1. CuCoV4O12 [P1]: r2SCAN+U field gradient Vzz (Cu) -18.5 ×10²¹ V/m², field gradient's asymmetry (Cu) 0.07, quadrupole coupling size (Cu) 98.5 MHz, highest NQR line (Cu) 49.3 MHz, field gradient Vzz (Co) 7.90 ×10²¹ V/m², field gradient's asymmetry (Co) 0.80
2. NaNi₃O₆ [C2/m]: r2SCAN+U field gradient Vzz (Na) -1.30 ×10²¹ V/m², field gradient's asymmetry (Na) 0.06, quadrupole coupling size (Na) 3.28 MHz, highest NQR line (Na) 1.64 MHz